Crystal, Symmetry, Functional, Result
Ta6Mo2Os, C2/m, r²SCAN, unscreened Drude plasma energy 5.49 eV; minimum unscreened plasma energy over polarizations 4.57 eV; energy of the lowest plasmon mode 23.64 eV; solar absorptance of an opaque sample 40 %; luminous transmittance of a 10 nm thick film 17 %; spectral extent of optical hyperbolicity 0.00 eV
PtCu2Zn3, P-3m1, r²SCAN, unscreened Drude plasma energy 7.87 eV; minimum unscreened plasma energy over polarizations 7.67 eV; energy of the lowest plasmon mode 13.61 eV; localised surface plasmon Q factor (−ε1/ε2) for 633 nm light 4.0; solar absorptance of an opaque sample 19 %; luminous transmittance of a 10 nm thick film 53 %
Zr6AlO, R-3, r²SCAN, unscreened Drude plasma energy 2.54 eV; minimum unscreened plasma energy over polarizations 2.27 eV; energy of the lowest plasmon mode 15.38 eV; localised surface plasmon Q factor (−ε1/ε2) for 633 nm light 0.03; solar absorptance of an opaque sample 42 %; luminous transmittance of a 10 nm thick film 23 %
Sr2Ag3AuIn4, P-4m2, r²SCAN, unscreened Drude plasma energy 5.05 eV; minimum unscreened plasma energy over polarizations 2.91 eV; energy of the lowest plasmon mode 9.44 eV; localised surface plasmon Q factor (−ε1/ε2) for 633 nm light 1.3; solar absorptance of an opaque sample 28 %; luminous transmittance of a 10 nm thick film 38 %
VRh2, Pnma, r²SCAN, unscreened Drude plasma energy 3.04 eV; minimum unscreened plasma energy over polarizations 2.76 eV; energy of the lowest plasmon mode 10.43 eV; solar absorptance of an opaque sample 36 %; luminous transmittance of a 10 nm thick film 8 %; spectral extent of optical hyperbolicity 0.00 eV
Ti6IrZn5, Cmmm, r²SCAN, unscreened Drude plasma energy 2.12 eV; minimum unscreened plasma energy over polarizations 1.90 eV; energy of the lowest plasmon mode 15.50 eV; localised surface plasmon Q factor (−ε1/ε2) for 633 nm light 0.09; solar absorptance of an opaque sample 43 %; luminous transmittance of a 10 nm thick film 22 %
Ca2CuAu3Sn4, P-4m2, r²SCAN, unscreened Drude plasma energy 5.39 eV; minimum unscreened plasma energy over polarizations 5.27 eV; energy of the lowest plasmon mode 12.37 eV; localised surface plasmon Q factor (−ε1/ε2) for 633 nm light 0.12; solar absorptance of an opaque sample 38 %; luminous transmittance of a 10 nm thick film 33 %
MgRhB, P6222, r²SCAN, unscreened Drude plasma energy 2.06 eV; minimum unscreened plasma energy over polarizations 1.74 eV; energy of the lowest plasmon mode 19.00 eV; solar absorptance of an opaque sample 50 %; luminous transmittance of a 10 nm thick film 23 %; spectral extent of optical hyperbolicity 0.00 eV
TiNbIn, C2/m, r²SCAN, unscreened Drude plasma energy 3.06 eV; minimum unscreened plasma energy over polarizations 2.32 eV; energy of the lowest plasmon mode 16.00 eV; solar absorptance of an opaque sample 44 %; luminous transmittance of a 10 nm thick film 19 %; spectral extent of optical hyperbolicity 0.00 eV
FeCo4, C2/m, r²SCAN, unscreened Drude plasma energy 7.62 eV; minimum unscreened plasma energy over polarizations 7.44 eV; energy of the lowest plasmon mode 15.52 eV; localised surface plasmon Q factor (−ε1/ε2) for 633 nm light 0.12; solar absorptance of an opaque sample 31 %; luminous transmittance of a 10 nm thick film 26 %
Sc2ZnB2, Cmmm, r²SCAN, unscreened Drude plasma energy 4.91 eV; minimum unscreened plasma energy over polarizations 4.30 eV; energy of the lowest plasmon mode 17.27 eV; solar absorptance of an opaque sample 49 %; luminous transmittance of a 10 nm thick film 39 %; spectral extent of optical hyperbolicity 0.00 eV
La2Pd3ZnSn4, P-4m2, r²SCAN, unscreened Drude plasma energy 4.57 eV; minimum unscreened plasma energy over polarizations 3.41 eV; energy of the lowest plasmon mode 12.54 eV; localised surface plasmon Q factor (−ε1/ε2) for 633 nm light 0.12; solar absorptance of an opaque sample 44 %; luminous transmittance of a 10 nm thick film 31 %
Sr2Pd6BAs, R-3m, r²SCAN, unscreened Drude plasma energy 2.99 eV; minimum unscreened plasma energy over polarizations 2.64 eV; energy of the lowest plasmon mode 10.67 eV; solar absorptance of an opaque sample 46 %; luminous transmittance of a 10 nm thick film 34 %; spectral extent of optical hyperbolicity 0.00 eV
Mg2AgSn2, Cmmm, r²SCAN, unscreened Drude plasma energy 7.84 eV; minimum unscreened plasma energy over polarizations 6.81 eV; energy of the lowest plasmon mode 12.45 eV; localised surface plasmon Q factor (−ε1/ε2) for 633 nm light 3.0; solar absorptance of an opaque sample 13 %; luminous transmittance of a 10 nm thick film 24 %
Ta5Mo, P2/m, r²SCAN, unscreened Drude plasma energy 6.06 eV; minimum unscreened plasma energy over polarizations 5.99 eV; energy of the lowest plasmon mode 22.49 eV; localised surface plasmon Q factor (−ε1/ε2) for 633 nm light 0.05; solar absorptance of an opaque sample 34 %; luminous transmittance of a 10 nm thick film 27 %
SrAl3Ge, I4mm, r²SCAN, unscreened Drude plasma energy 5.05 eV; minimum unscreened plasma energy over polarizations 3.58 eV; energy of the lowest plasmon mode 13.40 eV; solar absorptance of an opaque sample 41 %; luminous transmittance of a 10 nm thick film 16 %; spectral extent of optical hyperbolicity 0.00 eV
Y2HfN3, P-3m1, r²SCAN, unscreened Drude plasma energy 5.19 eV; minimum unscreened plasma energy over polarizations 4.65 eV; energy of the lowest plasmon mode 2.04 eV; above-plasmon transparency window width 0.72 eV; localised surface plasmon Q factor (−ε1/ε2) for 633 nm light 1.4; solar absorptance of an opaque sample 41 %
Ti2CrPt, P4/mmm, r²SCAN, unscreened Drude plasma energy 4.74 eV; minimum unscreened plasma energy over polarizations 3.17 eV; energy of the lowest plasmon mode 11.23 eV; solar absorptance of an opaque sample 41 %; luminous transmittance of a 10 nm thick film 20 %; spectral extent of optical hyperbolicity 0.00 eV
La3Pd8Zn3, C2/m, r²SCAN, unscreened Drude plasma energy 3.48 eV; minimum unscreened plasma energy over polarizations 3.16 eV; energy of the lowest plasmon mode 9.31 eV; localised surface plasmon Q factor (−ε1/ε2) for 633 nm light 0.01; solar absorptance of an opaque sample 43 %; luminous transmittance of a 10 nm thick film 28 %
YMo2Fe2, I4/mmm, r²SCAN, unscreened Drude plasma energy 3.67 eV; minimum unscreened plasma energy over polarizations 3.24 eV; energy of the lowest plasmon mode 15.93 eV; solar absorptance of an opaque sample 42 %; luminous transmittance of a 10 nm thick film 13 %; spectral extent of optical hyperbolicity 0.00 eV
MgHf2ZrN4, Imma, r²SCAN, unscreened Drude plasma energy 5.75 eV; minimum unscreened plasma energy over polarizations 5.65 eV; energy of the lowest plasmon mode 2.52 eV; above-plasmon transparency window width 0.00 eV; localised surface plasmon Q factor (−ε1/ε2) for 633 nm light 1.5; solar absorptance of an opaque sample 36 %
Hf6PdGa2, P-62m, r²SCAN, unscreened Drude plasma energy 3.81 eV; minimum unscreened plasma energy over polarizations 1.94 eV; energy of the lowest plasmon mode 16.14 eV; solar absorptance of an opaque sample 44 %; luminous transmittance of a 10 nm thick film 21 %; spectral extent of optical hyperbolicity 0.00 eV
Y2Ir3Pd2B4, Fmmm, r²SCAN, unscreened Drude plasma energy 3.10 eV; minimum unscreened plasma energy over polarizations 2.89 eV; energy of the lowest plasmon mode 17.61 eV; solar absorptance of an opaque sample 50 %; luminous transmittance of a 10 nm thick film 33 %; spectral extent of optical hyperbolicity 0.00 eV
Mg2RhAu4, I4/mmm, r²SCAN, unscreened Drude plasma energy 4.75 eV; minimum unscreened plasma energy over polarizations 3.81 eV; energy of the lowest plasmon mode 8.59 eV; localised surface plasmon Q factor (−ε1/ε2) for 633 nm light 0.39; solar absorptance of an opaque sample 38 %; luminous transmittance of a 10 nm thick film 27 %